DFT results

Compound  Space group  Theory  D_calc [g/cc]  Average nearest-neighbour interatomic distance [Å]  Lattice parameter a [Å]  Average distance from the Cu site to its 8 nearest neighbors [Å]
CuSn2  Fm-3m  r2SCAN  7.529  2.783  6.427  2.783